r2SCAN+rVV10 gives LaBi2O3N (P2_1/m, no. 11) a cell volume (Z = 2) of 256.6 Å³.